rock-salt lanthanum monotelluride by DFT-LDA -> conventional cell volume 255.3 Å³, number of formula units Z 4